Formula; Space group; Functional; Fröhlich coupling constant αh; Electron polaron coupling constant α
BrClO2Sc2; Pmm2; r²SCAN; 3.8; 3.8